Calculated properties

r2SCAN meta-GGA gives L12 Ni$_{3}$Ga a nickel electric field gradient (V$_{zz}$) of -1.82 ×10²¹ V/m², an EFG asymmetry (Ni) of 0.00, an absolute value of the nuclear quadrupole coupling constant of nickel of 7.15 MHz, a highest NQR transition frequency for Ni of 3.57 MHz and a gallium electric field gradient (V$_{zz}$) of 0.00 ×10²¹ V/m².

r²SCAN+rVV10 predicts that La4AlTe3 (P2/c) has an aluminum electric field gradient (V$_{zz}$) of 0.38 ×10²¹ V/m², an EFG asymmetry (Al) of 0.83, an absolute value of the nuclear quadrupole coupling constant of aluminum of 1.34 MHz and a highest NQR transition frequency for Al of 0.365 MHz.

r²SCAN+rVV10 gives C$_{9}$H$_{12}$INO$_{3}$ (P2$_{1}$) a nitrogen electric field gradient (V$_{zz}$) of 2.67 ×10²¹ V/m², an EFG asymmetry (N) of 0.31, an absolute value of the nuclear quadrupole coupling constant of nitrogen of 1.32 MHz, a highest NQR transition frequency for N of 1.09 MHz, an iodine electric field gradient (V$_{zz}$) of 106 ×10²¹ V/m² and an EFG asymmetry (I) of 0.09.

r2SCAN meta-GGA gives Ca$_{5}$Ga$_{2}$P$_{6}$ (Pbam) a gallium electric field gradient (V$_{zz}$) of 7.94 ×10²¹ V/m², an EFG asymmetry (Ga) of 0.01, an absolute value of the nuclear quadrupole coupling constant of gallium of 32.8 MHz and a highest NQR transition frequency for Ga of 16.4 MHz.

r2SCAN meta-GGA predicts that Sr$_{3}$In$_{4}$Ga$_{2}$ (C2/m) has a gallium electric field gradient (V$_{zz}$) of 3.14 ×10²¹ V/m², an EFG asymmetry (Ga) of 0.59, an absolute value of the nuclear quadrupole coupling constant of gallium of 13.0 MHz and a highest NQR transition frequency for Ga of 6.86 MHz.

r²SCAN+rVV10 predicts that K$_{3}$NaZr$_{2}$Te$_{6}$ (C2/m) has a sodium electric field gradient (V$_{zz}$) of -0.111 ×10²¹ V/m², an EFG asymmetry (Na) of 0.13, an absolute value of the nuclear quadrupole coupling constant of sodium of 0.279 MHz, a highest NQR transition frequency for Na of 0.140 MHz, a zirconium electric field gradient (V$_{zz}$) of -0.86 ×10²¹ V/m² and an EFG asymmetry (Zr) of 0.40.

r2SCAN meta-GGA predicts that CaMnGe (P4/nmm) has a calcium electric field gradient (V$_{zz}$) of 0.27 ×10²¹ V/m², an EFG asymmetry (Ca) of 0.00, an absolute value of the nuclear quadrupole coupling constant of calcium of 0.269 MHz, a highest NQR transition frequency for Ca of 0.058 MHz, a manganese electric field gradient (V$_{zz}$) of 1.23 ×10²¹ V/m² and an EFG asymmetry (Mn) of 0.00.

r2SCAN meta-GGA gives MgTi2Ir2CuAl2 (P-4m2) a magnesium electric field gradient (V$_{zz}$) of 0.09 ×10²¹ V/m², an EFG asymmetry (Mg) of 0.00, an absolute value of the nuclear quadrupole coupling constant of magnesium of 0.453 MHz, a highest NQR transition frequency for Mg of 0.136 MHz, a titanium electric field gradient (V$_{zz}$) of -0.77 ×10²¹ V/m² and an EFG asymmetry (Ti) of 0.76.

r²SCAN+rVV10 gives RbSr2US5 (Immm) a rubidium electric field gradient (V$_{zz}$) of 3.08 ×10²¹ V/m², an EFG asymmetry (Rb) of 0.48, an absolute value of the nuclear quadrupole coupling constant of rubidium of 9.94 MHz, a highest NQR transition frequency for Rb of 5.15 MHz, a strontium electric field gradient (V$_{zz}$) of -3.99 ×10²¹ V/m² and an EFG asymmetry (Sr) of 0.64.

r2SCAN meta-GGA gives MgAu$_{10}$ (C2/m) a magnesium electric field gradient (V$_{zz}$) of 0.06 ×10²¹ V/m², an absolute value of the nuclear quadrupole coupling constant of magnesium of 0.265 MHz and a highest NQR transition frequency for Mg of 0.079 MHz.

r2SCAN meta-GGA predicts that PuFeC$_{2}$ (P4/nmm) has an iron electric field gradient (V$_{zz}$) of 1.66 ×10²¹ V/m² and an EFG asymmetry (Fe) of 0.81.

r2SCAN meta-GGA gives YMg5Pd (Cmcm) an yttrium electric field gradient (V$_{zz}$) of 6.14 ×10²¹ V/m², an EFG asymmetry (Y) of 0.34, a palladium electric field gradient (V$_{zz}$) of 6.21 ×10²¹ V/m², an EFG asymmetry (Pd) of 0.07, an absolute value of the nuclear quadrupole coupling constant of palladium of 99.1 MHz and a highest NQR transition frequency for Pd of 29.7 MHz.